DFT results

We ran r²SCAN on rhombohedral Sc4NiPdCu2 (space group R-3m) and found that its optical dielectric constant (real part, 633 nm) is -2.1 and its ε2 at 633 nm is 7.0.

We ran r²SCAN on tetragonal MnFe3Si8 (space group P4/mmm) and found that its optical dielectric constant (real part, 633 nm) is 18 and its ε2 at 633 nm is 14.